Calculated properties

[r2SCAN+rVV10] CsHg (P-1): cell volume = 365.3 Å³, number of formula units Z = 4
[DFT (LDA)] CdHgTe₂ (#156): cell volume = 135.1 Å³, number of formula units Z = 1
[DFT-PBEsol] Ag₂Cu₄Ni₃Sn₃ (#156): cell volume = 171.4 Å³, number of atoms in the cell = 12
[r2SCAN+rVV10] AlInSi₂O₇ (#5): cell volume = 233.0 Å³, number of atoms in the cell = 22